DFT results

crystal; symmetry; case; functional; remark; result
KNiPO₄·H₂O; No. 31; -; r²SCAN+U; has imaginary modes; "most imaginary phonon frequency -127 cm-1; highest phonon frequency 3575 cm-1; highest longitudinal phonon frequency at gamma 3575 cm-1"
YNi2Cu3; P6/mmm; -; DFT (r2SCAN); -; "shear modulus 63.4 GPa; Young's modulus 165 GPa; Poisson ratio 0.30; density 7.91 g/cm³; hydrostatic bulk modulus 141 GPa; universal anisotropy index 0.08"
La₃PtSi₃; No. 44; -; r²SCAN+rVV10; -; formation energy -0.97 eV per atom
thiogallate-type CdAl₂S₄; -; T = 300 K; DFT (r2SCAN); -; "frequency below which heat is carried (50%) 35 cm-1; frequency below which heat is carried (90%) 107 cm-1"
half-Heusler VFeSb(100) with a cubic Cu₃NbSe₄(100) overlayer, coincidence cell 2; -; -; r²SCAN+rVV10; -; shortest distance across 2.35 Å
monoclinic AlNbO₄(001) with a rock-salt MgO(100) overlayer; -; -; r²SCAN+rVV10; -; "work of separation 1.28 J/m²; shortest distance across 1.96 Å; interface dipole -1.67 eV"
C₂₆H₁₀N₄S₄; No. 2; -; hybrid DFT (HSE06); -; "calculated least direct gap 0.94 eV; calculated band gap with spin-orbit coupling 0.93 eV"
Si3C; C2/m; -; PET-OMat-S (machine-learned potential); without LO-TO splitting; highest zone-center phonon frequency 681 cm⁻¹
Y₄PdPS₂; No. 10; -; DFT (r2SCAN); -; formation energy -1.78 eV per atom
Ca₄RuN₄; No. 2; -; DFT (r2SCAN); -; "field gradient Vzz (Ru) 21.9 ×10²¹ V/m²; field gradient's asymmetry (Ru) 0.23; quadrupole coupling size (Ru) 243 MHz; highest NQR line (Ru) 72.2 MHz"
InSiTe₃; No. 193; -; r²SCAN+rVV10; -; "density 5.05 g/cm³; energy above competing phases 32 meV/atom; cohesive energy 3.26 eV/atom"
ordered Sr₀.₅Ca₀.₅O₂; No. 13; -; DFT (r2SCAN); -; net magnetic moment 0.00 μB per atom